Computed values

According to PBEsol, harmonic, at constant volume, KGaAl in P4/nmm has a harmonic lattice specific heat at 298 K computed with the PBEsol functional of 71.7 J/(mol K). According to a learned potential, harmonic, on a structure that the potential relaxed and DFT didn't, Cl<sub>6</sub>CsIr in R-3 (element: Cs) has an edge ratio ν<sub>high</sub>/ν<sub>low</sub> of the lowest-lying vibrational band gap predicted by an ML potential (1 for a gapless spectrum) of 1.35, an E<sub>ZP</sub> (ML potential) of 30.8 meV/atom, a vibrational entropy at 298 K from a machine-learning potential of 303.2 J/(mol K), an average vibrational frequency of Cs from a machine-learning potential of 55 cm^-1 and a MLIP-predicted per-axis RMS thermal displacement of Cs atoms at 298 K of 0.171 angstrom. According to GGA-PBE, zinc-blende Si<sub>0.5</sub>Ge<sub>0.5</sub> has a Grüneisen γ(300 K) of 0.679, a C<sub>p</sub> at room temperature of 21.76 J/(mol K) and a S(298.15 K) of 25.87 J/(mol K). At the PET-OMAD-S (machine-learned potential) level, CuAl3 in P4/mmm shows a S(298.15 K) of 115.84 J/(mol K). According to PBEsol, harmonic, Cs2AgLuCl6 in Fm-3m has a PBEsol highest phonon frequency ω<sub>max</sub> of 297 cm^-1, a GGA-PBEsol frequency of the leading phonon instability (negative, 0 if absent) of 0 cm^-1, a lowest Γ-point optical phonon frequency (PBEsol, negative if imaginary) of 23 cm^-1, a harmonic lattice specific heat at 298 K computed with the PBEsol functional of 242 J/(mol K) and a PBEsol frequency of the octahedral tilting mode (imaginary modes shown as negative) of 23 cm^-1. According to r2SCAN+rVV10, harmonic, at constant volume, AsPdRh in P4/nmm has a C<sub>V</sub>(298 K) from r2SCAN harmonic phonons of 70.5 J/(mol K). At the r2SCAN, harmonic, at constant volume level, AlGaPt<sub>5</sub>Zr in I4mm shows a C<sub>V</sub>(298 K) from r2SCAN harmonic phonons of 190.4 J/(mol K). At the PET-OMAD-S (machine-learned potential) level, RbCl in R-3m shows a mean linear expansion coefficient α at room temperature of 52.77 ×10⁻⁶ K⁻¹, a Grüneisen γ(300 K) of 2.258, a C<sub>p</sub> at room temperature of 54.28 J/(mol K) and a S(298.15 K) of 95.34 J/(mol K). As measured, RbCl (Fm-3m) has a linear thermal expansion coefficient of 36 10⁻⁶/K (293 K), a heat capacity of 52.3 J/(mol K) (298.15 K) and a standard entropy of 95.9 J/(mol K) (298 K). As measured, RbCl (NaCl structure, Fm-3m) has a Grüneisen parameter of 0 (low-temperature limit (T to 0 K)).